{"formula": "Pt2Ga3", "sg": "P-3m1", "xc": "r2SCAN", "spin polarisation of the current, negative for the minority spin [%]": 0.0}
{"formula": "cubic Rb2SnBr6", "xc": "HSE06@PBE", "calculated smallest direct gap [eV]": 2.211}
{"formula": "fluorite-type PtAl2", "sg": "Fm-3m", "case": "+1.5% biaxial strain in the (110) plane", "xc": "r2SCAN", "resistivity at 300 K [μΩ cm]": 7.2}
{"formula": "scheelite-type ScVO4", "sg": "I41/a", "xc": "r2SCAN", "density [g/cm³]": 4.25, "energy above competing phases [meV/atom]": 24, "cohesive energy [eV/atom]": 6.46, "lab value": "ScVO4 (I41/amd): density 3600 kg/m³"}